PN2H (phospham) (R3, rhombohedral), wavelength: 532 / crystal optics for second-harmonic generation (r²SCAN+rVV10's bands, shifted to HSE06's gap) / birefringence at a wavelength of 532 nm 0.052 / minimum phase-matchable second-harmonic wavelength λ_SH 362 nm